Calculated properties

At the r²SCAN level, the (1 0 2) face of PaRhAl5 (#123) shows a surface energy γ of 1.75 J/m².
According to r²SCAN+rVV10 shifted to the HSE06 gap, Al(OH)2Br·2H2O (#15) has a refractive index in the long-wavelength limit of 1.57, an optical dielectric constant of 2.46, a real part of the complex refractive index at 589 nm of 1.58, a birefringence in the long-wavelength limit of 0.048, an optical birefringence at 589 nm of 0.050 and a reciprocal dispersive power of 52.
According to r²SCAN+rVV10 with HSE06 band edges, tin substituting for indium (Sn_In) in potassium tetrabromoindate (#52) (at the chemical potential limit most favorable to the defect) has an E_form (E_F at midgap) of 0.95 eV.
At the r²SCAN level, CaRhAs (#131) shows a calculated density of 4.811 g/cc, an average nearest-neighbor distance ⟨d_NN⟩ of 2.484 Å, a lattice constant a of 4.539 Å, a c lattice constant of 7.302 Å and an avg. NN distance at the As site (2 neighbors) of 2.269 Å.
According to r²SCAN, the (0 0 1) face of RuIr3O8 (#71) (terminated by 2 O over RuIr3O4) has a work function of 5.97 eV.
According to HSE, silicon substituting for thallium (Si_Tl) in thallium monotelluride (#15) (1 in every 16 substituted) (remark: doubtful: it includes the strain energy of another functional's geometry) has a substitutional energy of 1.21 eV.
At the AM05 level, SrAlGa4 (#191) shows a theoretical E_g of 0.00 eV.
At the r²SCAN+SOC level, Zr4Ti2MoBi (#38) shows a volume per atom of 20.8 A^3/atom.